Calculated properties

compound & symmetry & functional & result \\
\hline
LaLuAsBi & R3m & MACE-MPA-0 (machine-learned potential) & polycrystalline shear modulus in the Voigt-Reuss-Hill approximation 34.09 GPa; Hill Young's modulus E$_{H}$ 86.11 GPa; c$_{11}$ 100.8 GPa; c$_{12}$ 35.14 GPa; c$_{13}$ 44.97 GPa; c$_{33}$ 92.95 GPa \\
Cd$_{4}$S$_{2}$SeTe & P3m1 & PBEsol & polycrystalline shear modulus in the Voigt-Reuss-Hill approximation 15.00 GPa; Hill Young's modulus E$_{H}$ 41.12 GPa; c$_{11}$ 73.56 GPa; c$_{12}$ 44.80 GPa; c$_{13}$ 38.63 GPa; c$_{33}$ 84.58 GPa \\
ZrTi$_{3}$Ag$_{4}$In$_{4}$ & P$\bar{4}$3m & SG4 & polycrystalline shear modulus in the Voigt-Reuss-Hill approximation 36.09 GPa; Hill Young's modulus E$_{H}$ 96.67 GPa; highest phonon frequency at q = 0 for the cell used in the calculation 219.2 cm⁻¹; ΔE$_{mix}$ vs. F$\bar{4}$3m ZrAgIn and F$\bar{4}$3m TiAgIn 7.413 meV/atom; Hill-averaged Poisson ratio 0.339; polycrystalline longitudinal elastic wave velocity v$_{l}$ 4.452 km s⁻¹ \\
TaWMo$_{2}$ & Cmmm & PET-OMat-S (machine-learned potential) & polycrystalline shear modulus in the Voigt-Reuss-Hill approximation 99.26 GPa; Hill Young's modulus E$_{H}$ 262.6 GPa; Hill-averaged Poisson ratio 0.323; polycrystalline longitudinal elastic wave velocity v$_{l}$ 5.196 km s⁻¹; transverse elastic wave velocity in the polycrystal 2.656 km s⁻¹; Debye temperature (elastic) 348.5 K \\